Formula & Symmetry & Functional & Result \\
\hline
MoZrTi2O8 & P422 & GGA-PBEsol & unit-cell volume 120.3 Å³; number of formula units Z 1 \\
NiRh3B3 (nickel rhodium boride) & R-3 & r²SCAN & unit-cell volume (hexagonal axes, 42 atoms) 433.4 Å³ \\
KHTeO3 & P-1 & r²SCAN & unit-cell volume 197.3 Å³; number of formula units Z 2 \\
Ta2Nb4As3Bi3 & Cm & GGA-PBEsol & unit-cell volume (Z = 2) 473.7 Å³ \\
ordered Mg0.6Zn0.4O & Immm & r²SCAN & unit-cell volume (20 atoms) 189.3 Å³; volume per atom 9.467 Å³ \\
Be5Hf & P6/mmm & DFT-LDA & unit-cell volume 58.38 Å³; number of formula units Z 1 \\
Pb2LaNbO6 & Pmm2 & DFT-LDA & unit-cell volume (10 atoms) 164.8 Å³; volume per atom 16.48 Å³ \\
K3InP2 & Ibam & r²SCAN+rVV10 & unit-cell volume 737.5 Å³; number of atoms in the cell 24 \\